First-principles data

ZnBe2N2 [P-3m1]; PBEsol; magnetic moment per formula unit 0.00 μB
ScMoO3 [Pnma]; r2SCAN; magnetic moment 0.00 μB per formula unit
Bi4As2Se3 [P-3m1]; r2SCAN+D4; total spin moment per formula unit 0.00 μB
MnNi5Cu6 [Immm]; PBEsol (remark: another spin order may be lower); net magnetic moment 4.80 μB/formula unit